| compound | space group | method | cell volume [Å³] | number of atoms in the cell |
|---|---|---|---|---|
| orthorhombic Sn2Pd3Ag3 | #25 | PET-OMat-S (machine-learned potential) | 141.2 | 8 |